compound, symmetry, system, method, result
AlB2-type YB2, "P6/mmm, hexagonal", -, r2SCAN, resistivity–mean free path product in the basal plane 11.11 10⁻¹⁶ Ω m²; ρλ along the c-axis 14.93 10⁻¹⁶ Ω m²
orthorhombic AgCu2PSe4, "Pmn21, orthorhombic", temperature: 300, r2SCAN, "lattice thermal conductivity along the most conductive direction at room temperature (BTE, r2SCAN) 0.77 W m-1 K-1; worst-direction phonon thermal conductivity k_ph at room temperature (Boltzmann transport, r2SCAN) 0.71 W m-1 K-1; ratio of largest to smallest principal lattice thermal conductivity at room temperature from the phonon Boltzmann equation at the r²SCAN level 1.09; average LTC at room temperature excluding isotope scattering, from r2SCAN Boltzmann transport calculations 0.74 W m-1 K-1; mean relative phonon linewidth at room temperature (BTE, r2SCAN) 6.3 %; ratio of coherence conductivity κ_c to total lattice thermal conductivity κ_L at room temperature (BTE with the r2SCAN functional) 20 %"
tetragonal NbRh2B2, "P4/mbm, tetragonal", -, r2SCAN, transport spin polarisation P_t (negative for minority spin) 0.0 %; ħω_p (minimum over directions) 3.95 eV; max. eigenvalue of the ω_p tensor 4.59 eV; electron mean free path–resistivity product λρ_0 10.9 10⁻¹⁶ Ω m²; ρ_0λ along the optimal transport axis 9.5 10⁻¹⁶ Ω m²; resistivity–mean free path product along the least favorable axis 11.8 10⁻¹⁶ Ω m²
cubic BeMoO4, "F-43m, cubic", -, r2SCAN, G-modulus 29.2 GPa; Young's modulus E 79 GPa
hexagonal AlB3N4, "P63mc, hexagonal", -, PET-OMat-S (machine-learned potential), average κ_L at room temperature 48.67 W m-1 K-1; κ_L perpendicular to c at room temperature 40.58 W m-1 K-1; κ_L along the c axis at room temperature 64.84 W m-1 K-1; Tr(κ_L)/3 at room temperature with zero isotopic mass variance 49.98 W m-1 K-1
ZnB2Se4, I-4, -, r2SCAN, low-frequency dielectric constant 9.0
orthorhombic Lu4N2S3, "Pnnm, orthorhombic", -, HSE06, calculated E_g 2.15 eV
CsHf3ZrN5, R3m, -, r2SCAN+rVV10, formation energy -1.74 eV atom⁻¹